DFT results

An aluminum-on-boron substitution adjacent to a nitrogen antisite on the boron site in h-BN (P6_3/mmc, #194) was studied in hybrid DFT (HSE06), where its magnetic moment (q = +2) equals 0 μB, its magnetic moment (q = +1) equals 1 μB and its magnetic moment (q = 0) equals 0 μB.
Zr3Ru4Zn (R-3m) was studied in DFT (r2SCAN), where its ε1 at 633 nm equals 13 and its Im(ε) at 633 nm equals 19.
intermetallic PdAuGa3 (Immm, #71) was studied in DFT (r2SCAN), where its ε2^inter(0.5 eV) equals 104, its ε2^inter(0.75 eV) equals 60, its ε2^inter(1 eV) equals 56, its ε2^inter(1.25 eV) equals 41, its ε2^inter(1.5 eV) equals 32 and its ε2^inter(2 eV) equals 25.
A phosphorus-on-hafnium substitution in monoclinic HfO2 (P2_1/c, #14) was studied in r2SCAN with HSE06 band edges, where its ZPL energy for electron capture by the 0 charge state equals 3.02 eV, its relaxation energy for electron capture in charge state 0 equals 1.42 eV, its ⟨ħω⟩ (e⁻ capture, initial q = 0) equals 87 meV, its Huang–Rhys factor (lower bound) for electron capture in the 0 charge state equals 16.4, its classical barrier height Eb for radiationless electron capture at defect charge 0 equals 0.46 eV and its peak photon energy emitted if electron capture by the 0 charge state is radiative equals 1.61 eV.
ScAlCO (P6_3mc, #186) was studied in DFT (r2SCAN), where its energy above hull (E_hull) equals 0.0 meV/atom, its E_coh equals 6.45 eV/atom and its ρ_calc equals 3.58 g/cc.
Within MACE-MPA-0 (machine-learned potential), intermetallic W6PtRh (P4/mmm, #123) is found to have a bulk elastic modulus of 283 GPa.
Within DFT (PBEsol), the hafnium chromium niobium carbide HfCrNb2C4 (C2/m, #12) (magnetic ordering: ferromagnetic) is found to have a volume of 10.7 Å³/atom.
A chlorine-on-oxygen substitution in C17H15N3O4S (P-1, #2) (2i Wyckoff site with reduced coordinates (0.48, 0.56, 0.74)) was studied in r2SCAN+rVV10 with HSE06 band edges, where its donor level (0/1+) above Ev equals 0.51 eV, its donor level (0/1+) below Ec equals 2.42 eV and its acceptor level (1−/0) above Ev equals 2.56 eV.
Within DFT (r2SCAN), intermetallic Ca3Ag8Zn3 (Immm, #71) is found to have a Drude plasma frequency of 4.95 eV, a Fermi velocity vF (rms) of 6.85 ×10⁵ m/s, a resistivity–mean free path product (ρλ) of 15.0 ×10⁻¹⁶ Ω m², a minimum plasma frequency of 4.57 eV, a maximum plasma frequency of 5.56 eV and an electrical resistivity times electron mean free path (ρ·λ) for transport along the best axis of 12.5 ×10⁻¹⁶ Ω m².
Within r2SCAN+rVV10, a film of Hf3Si2(100) (P4/mbm) on La2Zr2O7(110) (Fd-3m) (remark: this method failed a lab check: work of separation) is found to have a work of separation of 1.41 J m⁻².
Within DFT (r2SCAN), the tantalum manganese silicide Ta2MnSi3 (P6_3/mmc, #194) is found to have a total magnetic moment per atom of 0.18 μB per atom.
the indium tin antimonide InSnSb (I4mm, #107) was studied in PET-OMat-S (machine-learned potential), where its volume equals 28.6 Å³/atom.